First-principles data

* triclinic RbVO2(IO3)2 (P-1, triclinic): r2SCAN elastic modulus c45 1.0 GPa, elastic modulus c46 -0.4 GPa, elastic modulus c56 -4.3 GPa
* tetragonal MoFeNiRh (I-4m2, tetragonal): r2SCAN elastic modulus c11 300 GPa, elastic modulus c12 210 GPa, elastic modulus c13 180 GPa, elastic modulus c33 396 GPa, elastic modulus c44 132 GPa, elastic modulus c66 183 GPa
* monoclinic Mg3Pd2Si (C2/m, monoclinic): r2SCAN elastic modulus c11 130 GPa, elastic modulus c12 44.6 GPa, elastic modulus c13 78.4 GPa, elastic modulus c22 118 GPa, elastic modulus c23 48.4 GPa, elastic modulus c33 88.3 GPa
* orthorhombic Ag3NbSe2S2 (Cmm2, orthorhombic): r2SCAN+rVV10 and r2SCAN elastic modulus c44 6.4 GPa, elastic modulus c55 5.9 GPa, elastic modulus c66 22.3 GPa
* monoclinic SrVSi2O6 (C2/c, monoclinic): r2SCAN+U elastic modulus c11 204 GPa, elastic modulus c12 105 GPa, elastic modulus c13 66.9 GPa, elastic modulus c22 186 GPa, elastic modulus c23 62.0 GPa, elastic modulus c33 262 GPa
* orthorhombic Cr2Ni6Rh (Fmmm, orthorhombic): r2SCAN elastic modulus c11 264 GPa, elastic modulus c12 137 GPa, elastic modulus c13 154 GPa, elastic modulus c22 271 GPa, elastic modulus c23 146 GPa, elastic modulus c33 265 GPa
* monoclinic ordered In0.25Ga0.75N (Cm, monoclinic): r2SCAN elastic modulus c46 -5.2 GPa
* hexagonal Ti6PtTe2 (P-62m, hexagonal): r2SCAN elastic modulus c11 218 GPa, elastic modulus c12 110 GPa, elastic modulus c13 87.5 GPa, elastic modulus c33 195 GPa, elastic modulus c44 63.0 GPa
* NiGa2Al6 (Immm): r2SCAN elastic modulus c44 47.3 GPa, elastic modulus c55 18.9 GPa, elastic modulus c66 55.8 GPa
* LiYSiO4 (P21/c): r2SCAN elastic modulus c44 45.4 GPa, elastic modulus c55 53.4 GPa, elastic modulus c66 68.1 GPa, elastic modulus c15 4.7 GPa, elastic modulus c25 6.9 GPa, elastic modulus c35 -2.5 GPa
* triclinic Na3LiTeO5 (P-1, triclinic): r2SCAN elastic modulus c24 10.2 GPa, elastic modulus c25 0.7 GPa, elastic modulus c26 5.7 GPa, elastic modulus c34 -0.8 GPa, elastic modulus c35 -32.2 GPa, elastic modulus c36 7.0 GPa
* orthorhombic ZnFeRhO4 (Imma, orthorhombic): r2SCAN+U elastic modulus c44 64.8 GPa, elastic modulus c55 60.6 GPa, elastic modulus c66 51.7 GPa
* tetragonal Pd4PtAu4 (I4/mmm, tetragonal): r2SCAN elastic modulus c11 246 GPa, elastic modulus c12 130 GPa, elastic modulus c13 162 GPa, elastic modulus c33 219 GPa, elastic modulus c44 67.7 GPa, elastic modulus c66 29.6 GPa
* monoclinic LiCo2O4 (P2/m, monoclinic): r2SCAN+U elastic modulus c11 344 GPa, elastic modulus c12 97.3 GPa, elastic modulus c13 32.3 GPa, elastic modulus c22 346 GPa, elastic modulus c23 29.2 GPa, elastic modulus c33 111 GPa
* orthorhombic Zr2Zn3In3 (Pmmm, orthorhombic): r2SCAN elastic modulus c11 171 GPa, elastic modulus c12 57.6 GPa, elastic modulus c13 58.1 GPa, elastic modulus c22 176 GPa, elastic modulus c23 63.5 GPa, elastic modulus c33 179 GPa
* tetragonal Sc5Ru4In (P4/mmm, tetragonal): r2SCAN elastic modulus c11 240 GPa, elastic modulus c12 71.8 GPa, elastic modulus c13 81.2 GPa, elastic modulus c33 170 GPa, elastic modulus c44 48.0 GPa, elastic modulus c66 47.1 GPa
* MgRh2Zn3Si2 (P3m1): r2SCAN elastic modulus c11 275 GPa, elastic modulus c12 147 GPa, elastic modulus c13 51.2 GPa, elastic modulus c33 207 GPa, elastic modulus c44 61.0 GPa, elastic modulus c14 -5.0 GPa
* monoclinic LaNb(PO4)2(SO4) (Cc, monoclinic): r2SCAN elastic modulus c11 105 GPa, elastic modulus c12 34.0 GPa, elastic modulus c13 59.6 GPa, elastic modulus c22 90.5 GPa, elastic modulus c23 54.7 GPa, elastic modulus c33 70.3 GPa
* monoclinic Ba3Ga2As4 (C2/m, monoclinic): r2SCAN+rVV10 elastic modulus c46 1.8 GPa
* monoclinic PdPtBi4 (P21/c, monoclinic): r2SCAN+rVV10 elastic modulus c44 19.4 GPa, elastic modulus c55 20.3 GPa, elastic modulus c66 20.7 GPa, elastic modulus c15 1.2 GPa, elastic modulus c25 2.4 GPa, elastic modulus c35 -0.5 GPa
* monoclinic Y6CTe3Se2 (C2/m, monoclinic): r2SCAN+rVV10 elastic modulus c46 19.2 GPa
* monoclinic Y6CN2S2 (C2/m, monoclinic): r2SCAN elastic modulus c44 78.2 GPa, elastic modulus c55 79.1 GPa, elastic modulus c66 60.6 GPa, elastic modulus c15 -11.5 GPa, elastic modulus c25 -5.6 GPa, elastic modulus c35 -10.1 GPa
* cubic Co4InSb12 (Im-3, cubic): r2SCAN elastic modulus c11 193 GPa, elastic modulus c12 39.3 GPa, elastic modulus c44 47.9 GPa
* Sr2MnTeO6 (P21/c): r2SCAN+U elastic modulus c46 0.2 GPa
* tetragonal Er2Ni2Sn (P4/mbm, tetragonal): r2SCAN elastic modulus c11 151 GPa, elastic modulus c12 67.2 GPa, elastic modulus c13 81.2 GPa, elastic modulus c33 123 GPa, elastic modulus c44 49.4 GPa, elastic modulus c66 43.4 GPa
* monoclinic CrP2O8 (C2/c, monoclinic): r2SCAN elastic modulus c46 -8.4 GPa
* HfMo2Mn9 (Cm): r2SCAN elastic modulus c46 1.8 GPa
* monoclinic YScFe2Ge2C (Cm, monoclinic): r2SCAN elastic modulus c44 101 GPa, elastic modulus c55 67.2 GPa, elastic modulus c66 65.8 GPa, elastic modulus c15 17.1 GPa, elastic modulus c25 3.4 GPa, elastic modulus c35 -2.7 GPa
* Sc2Zn2Ga (Cmmm): r2SCAN elastic modulus c11 178 GPa, elastic modulus c12 57.2 GPa, elastic modulus c13 51.7 GPa, elastic modulus c22 147 GPa, elastic modulus c23 58.7 GPa, elastic modulus c33 113 GPa
* rhombohedral Na2ReCl6 (R-3, rhombohedral): r2SCAN+rVV10 elastic modulus c15 -2.5 GPa
* C14H12MnN2O6 (P21/c): r2SCAN+rVV10 elastic modulus c11 139 GPa, elastic modulus c12 25.9 GPa, elastic modulus c13 29.0 GPa, elastic modulus c22 24.1 GPa, elastic modulus c23 15.3 GPa, elastic modulus c33 22.8 GPa
* rhombohedral Na(O2)4 (R-3m, rhombohedral): r2SCAN elastic modulus c11 21.6 GPa, elastic modulus c12 8.0 GPa, elastic modulus c13 9.3 GPa, elastic modulus c33 27.5 GPa, elastic modulus c44 8.8 GPa, elastic modulus c14 3.0 GPa